[r2SCAN meta-GGA] Y2UO5 [R-3m]: volume of the unit cell (hexagonal axes) = 327.4 Å³, number of formula units Z = 3, volume per atom = 13.64 Å³